At the HLE17 level, a (101) slab of calcium tungsten oxide in I41/a (4.7 Å thick film) shows a calculated E_gap of 4.88 eV. According to r2SCAN, a (101) slab of Pt4RhTa5 in P4/mmm (11.1 Å thick film) has a specific surface energy of 2.90 J m⁻². At the PET-OMat-S (machine-learned potential) level, Si6Ta2V in C222 shows a ΔH_f of -0.46 eV/atom. At the PET-OMAD-S (machine-learned potential) level, PbSSeSn in R3m (remark: without LO-TO splitting) shows an ω_max(Γ) of 214 cm^-1. At the r²SCAN+U+rVV10 level, Cl8MnSn2Tl in P-1 shows a Sn 5s-band center vs. VBM (occupied states) of -4.38 eV, a 5p orbital population per Sn atom (occupied states) of 1.4, a 3p orbital population per Cl atom (occupied states) of 5.4 and a Cl 3p-band center vs. VBM (occupied states) of -2.31 eV. According to r²SCAN+rVV10, Cl6Fr2Os in Fm-3m has a cell volume per atom of 30.3 Å^3/atom. According to HSE06+SOC, ordered Mg0.5Hg0.5Se in Pmn21 has a thermopower S (undoped, a direction, 900 K) of -367 μV/K, a b-axis Seebeck coefficient α_b (undoped, T = 900 K) of -712 μV/K and a Seebeck coefficient S_c of the undoped material at 900 K of -545 μV/K. According to r²SCAN+U+rVV10, chromium(III) iodide in C2/m has an exfoliation energy normalised by in-plane area of 13.8 meV/Å², an energy of exfoliation of 71 meV per atom, a monolayer ionization energy of 6.12 eV and a depth of the monolayer conduction band minimum below the vacuum level of 4.74 eV. At the r²SCAN+U level, Ni3ZrO5 in Pmma shows a ρ_calc of 5.89 g/cm^3 and a ΔE vs. competing phases of 53 meV per atom. According to r2SCAN, ZrTiSb in P4/nmm has a 4d orbital population per Zr atom (occupied states) of 3.3, an occupied Zr 4d band centre relative to E_F of -2.19 eV, a 3d orbital population per Ti atom (occupied states) of 3.1, an occupied Ti 3d band centre relative to E_F of -1.55 eV, a 5s orbital population per Sb atom (occupied states) of 1.4 and an occupied Sb 5s band centre relative to E_F of -10.62 eV. According to r2SCAN, BaH4I2O10·2H2O in C2/c has a stiffness matrix element C44 of 35.2 GPa, a stiffness matrix element C55 of 9.5 GPa, a stiffness matrix element C66 of 22.3 GPa, a stiffness matrix element C15 of 7.4 GPa, a stiffness matrix element C25 of 2.2 GPa and a stiffness matrix element C35 of -6.5 GPa. At the r²SCAN+rVV10 level, InS4Tl5 in C2/m shows an average interlayer spacing of 8.420 angstrom. According to PET-MAD-S 1.6+D3(BJ) (machine-learned potential), In2Sb2SeSTe4 in Cm has a cell volume per atom of 29.5 Å^3/atom. According to HSE06, the (010) surface of CaMgB14 in Imma (ending in half a plane of CaMg over B, from the bulk band edges) has a surface EA of 2.46 eV. According to HSE06, ruthenium diselenide in Pa-3 has a calculated E_gap of 1.45 eV. As measured, it has a band gap of 0.9 eV. At the r2SCAN level, AlFe6Sn in P4/mmm shows an ε_2^inter(3 eV) of 15 and an ε_2^inter(5 eV) of 6.6.